At the r²SCAN level, K₂CN₂ (C2/m) shows a density ρ of 2.19 g/cm3, an energy relative to the most stable decomposition products of -161 meV per atom and a cohesive energy Ec of 4.38 eV/atom.

According to r2SCAN+rVV10, CaBe₂Cl₆ (Cm) has a density ρ of 1.86 g/cm3, an energy relative to the most stable decomposition products of 134 meV per atom and a cohesive energy Ec of 3.93 eV/atom.